Calculated properties

According to r2SCAN+U, FeCuF$_{6}$ in R32 has a magnetic moment per formula unit of 0.00 μB.

According to PBEsol, Fe$_{3}$Mn in P4/mmm (remark: other calculations of this phase find no net moment) has a magnetic moment per formula unit of 7.18 μB.

At the r2SCAN level, LiPN$_{2}$ in Pna2$_{1}$ shows a magnetic moment per formula unit of 0.00 μB.

According to r2SCAN+U+rVV10, CoO$_{2}$H$_{2}$F in P2$_{1}$2$_{1}$2$_{1}$ has a net moment of 0.00 μB/formula unit.

According to r2SCAN+U+rVV10, CoTl$_{3}$Cl$_{5}$ in I4/mcm has a magnetic moment per formula unit of 0.00 μB.

At the r2SCAN+rVV10 level, ZrUSc$_{3}$S$_{5}$ in R3m (remark: the magnetic order is undecided) shows a magnetic moment of 2.51 μB/formula unit.

At the r2SCAN level, CuMn$_{3}$Rb$_{4}$F$_{12}$ in Amm2 (remark: another spin order may be lower) shows a net moment of 4.0 μB/formula unit.

According to r2SCAN+rVV10, HgInAlS4 in I-4 has a magnetic moment per formula unit of 0.00 μB.

According to r2SCAN, Co4Pd3 in C2/m (remark: another spin order may be lower) has a net moment per formula unit of 8.58 μB.

According to r2SCAN+rVV10, InMg$_{2}$SbTe$_{2}$ in P3m1 has a total magnetic moment of 0.00 μB per formula unit.

At the PBEsol level, UAgF$_{6}$ in P4$_{2}$/m shows a total spin moment of 0.00 μB/formula unit.

At the r2SCAN+rVV10 level, CdCu$_{2}$SiTe$_{2}$S$_{2}$ in C2 shows a net magnetic moment of 0.00 μB per formula unit.